Crystal & Space group & Case & observed & Method & Remark & Result \\
\hline
cubic ZnS (110)/orthorhombic Ta$_3$N$_5$ (001), coincidence cell 2 & - & - & - & r²SCAN+rVV10 with HSE06 band edges & - & valence band step from Ta$_3$N$_5$ to ZnS -0.381 eV; conduction band step from Ta$_3$N$_5$ to ZnS 0.788 eV \\
marcasite-type NiSb$_2$ (010)/antifluorite K$_2$Te (111) stack, coincidence cell 2 & - & - & - & r²SCAN+rVV10 & this method failed a lab check: work of separation & work per unit area to separate the interface into two free surfaces 0.460 J/m^2 \\
orthorhombic Sc$_4$GaBiN & Cmcm & - & - & r2SCAN & - & resistivity–mean free path product along the worst axis 45.0 ×10⁻¹⁶ Ω m²; degree of spin polarization of the current 19 % \\
tetragonal Mg$_5$CBi$_2$ & P4/mmm & - & - & r²SCAN+rVV10 & - & density 4.97 g cm⁻³; energy relative to competing phases 146 meV/atom; energy of cohesion 2.78 eV atom⁻¹; Fermi-level density of states 0.33 per eV per atom \\
rhombohedral Ba$_3$Ta$_2$O$_8$ & R$\bar{3}$m & - & - & r²SCANh & - & E$_f$ -3.24 eV atom⁻¹ \\
wulfenite (lead molybdate) & I4$_1$/a & (001) surface & - & r2SCAN & - & surface energy per unit area 0.32 J/m^2 \\
rhombohedral hexalithium uranate & R$\bar{3}$m & - & - & r2SCAN & - & highest polar LO phonon frequency 737 1/cm \\
Ba2ZnWO6 & Fm-3m & at 300 K & - & r2SCAN & - & frequency ω at which the normalized cumulative κ$_L$ of 100 nm grains reaches 50% 100 1/cm; frequency ω at which the normalized cumulative κ$_L$ of 100 nm grains reaches 90% 383 1/cm \\
hexagonal HgInPb$_3$Bi & P$\bar{6}$ & (0001) surface & - & LDA & - & work function Φ 4.33 eV \\
tetragonal Ti$_2$Co$_2$IrPtZn$_2$ & P$\bar{4}$m2 & - & - & r2SCAN & - & Drude plasma energy ħΩ_p 3.45 eV; Fermi-surface rms average of v$_F$ 4.54 ×10⁵ m/s; λ × ρ$_0$ 19.8 ×10⁻¹⁶ Ω m²; minimum unscreened plasma frequency 3.41 eV; maximum plasma energy ħω_p 3.53 eV; figure of merit ρλ along the optimal transport axis 19.5 ×10⁻¹⁶ Ω m² \\
chalcopyrite zinc tin arsenide & I$\bar{4}$2d & - & band gap 0.7 eV & HSE06 & - & calculated band gap 0.76 eV \\
monoclinic SnIr$_2$Se$_5$ & P2/m & - & - & r²SCAN+rVV10 & - & average Bader charge of Sn 1.11 e; average Bader charge of Ir 0.11 e; average Bader charge of Se -0.27 e \\
monoclinic ScHfTi$_2$N$_4$ & P2/m & - & - & r2SCAN & - & C11 516 GPa; C12 136 GPa; C13 150 GPa; C22 502 GPa; C23 153 GPa; C33 488 GPa \\
orthorhombic Hf$_4$IrGa$_3$ & Pmm2 & - & - & r2SCAN & - & Im ε$_{inter}$ at ħω = 3 eV 12; Im ε$_{inter}$ at ħω = 5 eV 10 \\
trigonal KNpGeBr$_6$ & P$\bar{3}$1c & - & - & r²SCAN+U & - & centroid of the occupied Ge 4s PDOS (E$_{VBM}$ = 0) -6.43 eV; germanium 4p occupation number per atom 1.6; bromine 4p occupation number per atom 5.4; centroid of the occupied Br 4p PDOS (E$_{VBM}$ = 0) -2.46 eV \\
cubic Ra$_2$AmReO$_6$ & Fm$\bar{3}$m & - & - & r2SCAN & - & Am-projected spin moment magnitude from a calculation with spin-orbit coupling 5.05 Bohr magnetons; Re-projected spin moment magnitude from a calculation with spin-orbit coupling 0.88 Bohr magnetons \\
tetragonal VFeNiPt & I$\bar{4}$m2 & - & - & r2SCAN & - & Im ε$_{inter}$ at ħω = 3 eV 23; Im ε$_{inter}$ at ħω = 5 eV 7.2 \\
rhombohedral CsBiTe$_2$ & R$\bar{3}$m & - & - & PBEsol & - & lowest Γ-point phonon frequency excluding acoustic modes (imaginary reported as negative) 43.99 1/cm \\
BeCN2 & Cm & - & - & r²SCAN+rVV10 & - & V/N 8.9 Å3/atom \\
cubic Li$_3$Au & Fm$\bar{3}$m & - & - & r2SCAN & - & unscreened Drude ħω_p 6.10 eV; energy of the lowest-lying plasmon 4.02 eV; transparency bandwidth above the plasmon resonance 0.00 eV; −Re(ε)/Im(ε) at a wavelength of 633 nm 4.1; opaque-surface solar absorptance α$_{sol}$ 14 %; visible transmittance T$_{vis}$ at a film thickness of 10 nm 52 % \\
BeF2 & P6222 & electrons & - & r²SCAN + spin-orbit coupling & - & thermoelectric power (TEP) at 300 K with doping of 1e+18 per cubic centimetre -442 μV K⁻¹; thermoelectric power (TEP) at 300 K with doping of 1e+19 per cubic centimetre -249 μV K⁻¹; thermoelectric power (TEP) at 300 K with doping of 1e+20 per cubic centimetre -89 μV K⁻¹ \\
FrCdCl3 & Pm-3m & - & - & DD-RSH-CAM & - & calculated band gap 4.79 eV \\
Ag2Pb2US6 & C2/m & - & - & r²SCAN+rVV10 & - & uranium 5f occupation number per atom 2.8; centroid of the occupied U 5f PDOS (E$_{VBM}$ = 0) -1.33 eV; sulfur 3p occupation number per atom 4.5; centroid of the occupied S 3p PDOS (E$_{VBM}$ = 0) -2.49 eV \\
hexagonal yttrium oxysulphide & P$\bar{3}$m1 & - & refractive index 2.16 & HSE06 & - & high-frequency dielectric constant ε$_∞$ 4.53; index of refraction 2.13; birefringence 0.011; R (below E$_g$) 0.130; electronic polarizability 10.6 Å³ per formula unit \\
WSb2O6 & P-1 & holes & - & r²SCAN + spin-orbit coupling & - & thermoelectric power (TEP) at 900 K with doping of 1e+18 per cubic centimetre 745 μV K⁻¹; thermoelectric power (TEP) at 900 K with doping of 1e+19 per cubic centimetre 547 μV K⁻¹; thermoelectric power (TEP) at 900 K with doping of 1e+20 per cubic centimetre 349 μV K⁻¹; thermoelectric power (TEP) at 900 K with doping of 1e+21 per cubic centimetre 155 μV K⁻¹ \\
monoclinic YCuTeS & P2$_1$/c & vacant Te site & - & HSE06 & further charges may be stable & ε(2+/0) − E$_v$ 0.66 eV; E$_c$ − ε(2+/0) 0.47 eV \\
tetragonal Ta$_5$GeB$_2$ & I4/mcm & neutral vacant Ge site, Ge-rich & - & r2SCAN & ends as B on Ge's site beside a vacancy of B & total magnetic moment change ΔM 0.0 Bohr magnetons \\
CaLaP & I4/mmm & - & - & r²SCAN+rVV10 & - & V/N 26.2 Å3/atom \\
orthorhombic Sc$_2$AgIn$_3$ & Pmm2 & - & - & r2SCAN & - & mean interband ε″ (800–2500 nm) 31 \\
cubic ordered PtAl$_{0.25}$Ga$_{0.75}$ & Im$\bar{3}$m & - & - & PBEsol & - & calculated band gap 0.00 eV \\
GeSiC & Cm & - & - & HSE06 & - & calculated band gap 0.00 eV \\
monoclinic Y$_6$As$_3$PS$_2$ & C2/m & - & - & r2SCAN & - & Y 4d partial density of states at the Fermi level per eV per Y atom 0.42; As 4s partial density of states at the Fermi level per eV per As atom 0.002; As 4p partial density of states at the Fermi level per eV per As atom 0.077; P 3p partial density of states at the Fermi level per eV per P atom 0.067; S 3p partial density of states at the Fermi level per eV per S atom 0.056 \\